When tetragonal Pd4CuAg4 [#139] is calculated with r²SCAN, the unit cell volume is 279.7 Å³, the number of atoms in the cell is 18 and the volume per atom is 15.54 Å³. When trigonal Cs3Cd2InBr8 [#164] is calculated with r2SCAN+rVV10, the unit cell volume (Z = 1) is 557.9 Å³ and the volume per atom is 39.85 Å³.